compound & space group & functional & V$_{zz}$ at the Mn nucleus [×10²¹ V/m²] & η of the EFG at Mn & Mn quadrupolar coupling constant C$_Q$ (absolute value) [MHz] & highest nuclear quadrupole resonance frequency of manganese [MHz] & V$_{zz}$ at the Ge nucleus [×10²¹ V/m²] & η of the EFG at Ge \\
\hline
Na2MnGeSe4 & I-4 & r2SCAN+rVV10 & 4.74 & 0.00 & 37.9 & 11.4 & 2.62 & 0.00 \\